Simulation summary

Task: estimate the GGA-PBEsol result for NbVF₆ (space group I4/mmm, tetragonal) (+1.5% (001) biaxial strain).
Answer: strain along the (001) plane normal -0.228 %

Task: estimate the r2SCAN+D3(BJ) result for Pd₅SnTe₂ (space group I4/mmm, tetragonal) (-1% (001) biaxial strain).
Answer: strain along the (001) plane normal 0.965 %